DFT results

| Crystal | Symmetry | Functional | Heat of formation [eV/atom] |
|---|---|---|---|
| tetragonal Ga1 Mg2 Rh4 Ti1 | #123 | DFT (r2SCAN) | -0.80 |
| trigonal Co2 Fe3 Pt1 | #164 | DFT-PBEsol | -0.01 |
| NbMoCo6 | P4/mmm | SOGGA | -0.08 |
| monoclinic Al3 Ba2 Cu2 | #12 | DFT (r2SCAN) | -0.24 |